| Formula | Space group | Theory | Remark | Result |
|---|---|---|---|---|
| ordered Ga₀.₂Al₀.₈As | #160 | PET-OMat-S+D3(BJ) (machine-learned potential) | - | volume of the unit cell (hexagonal axes) 684.3 Å³; number of atoms in the cell 30; volume per atom 22.81 Å³ |
| Pb₃STe₂ | #139 | DFT-HSE06 | - | volume of the unit cell 385.0 Å³; number of formula units Z 2 |
| CdPtBr6 | R-3m | PBE+D3(BJ) | - | volume of the unit cell (hexagonal axes) 819.7 Å³; number of formula units Z 3 |
| intermetallic CuCoMnNi | #99 | DFT-PBE | - | volume of the unit cell (Z = 1) 45.72 Å³ |
| intermetallic Fe₄Co₃Ni | #123 | DFT-r2SCAN | - | volume of the unit cell (8 atoms) 91.44 Å³ |
| barium strontium calcium telluride (Ba₂SrCaTe₄) | #139 | DFT-PBEsol | - | volume of the unit cell 609.5 Å³; number of formula units Z 2; volume per atom 38.09 Å³ |
| cesium copper phosphide (CsCu₃P₂) | #194 | DFT-r2SCAN | - | volume of the unit cell (Z = 2) 310.4 Å³ |
| InAl6Sb5As2 | Imm2 | PET-MAD-S 1.6 (machine-learned potential) | - | volume of the unit cell 792.6 Å³; number of formula units Z 2; volume per atom 28.31 Å³ |
| molybdenum titanium zirconium nitride (Mo₂TiZr₂N₅) | #160 | MACE-MPA-0 (machine-learned potential) | - | volume of the unit cell (hexagonal axes, Z = 3) 331.2 Å³ |
| intermetallic Mo₃Mn₃Sn₂ | #6 | DFT (LDA) | - | volume of the unit cell (8 atoms) 114.9 Å³; volume per atom 14.36 Å³ |
| Mo₂TiSiC₄ | #156 | SevenNet-l3i5 (machine-learned potential) | doubtful: it relaxed to a cell whose proportions differ from the given one's by over 8% | volume of the unit cell (8 atoms) 99.02 Å³ |
| barium iridium oxide (BaIr₂O₅) | #74 | r²SCANh | - | volume of the unit cell 430.1 Å³; number of formula units Z 4; volume per atom 13.44 Å³ |
| indium gallium aluminum nitride (InGaAlN₃) | #8 | DFT-PBEsol | - | volume of the unit cell (12 atoms) 147.1 Å³; volume per atom 12.25 Å³ |
| MnZn₇Cd₁₆Mg₈Se₃₂ | #82 | r²SCAN+rVV10 | - | volume of the unit cell 3361 Å³; number of formula units Z 2; volume per atom 26.26 Å³ |
| hafnium vanadium boride (HfVB₂) | #31 | DFT-PBEsol | - | volume of the unit cell 86.20 Å³; number of atoms in the cell 8; volume per atom 10.78 Å³ |
| ordered PbZnS₀.₅Se₁.₅ | #156 | DFT-r2SCAN | - | volume of the unit cell (8 atoms) 230.3 Å³ |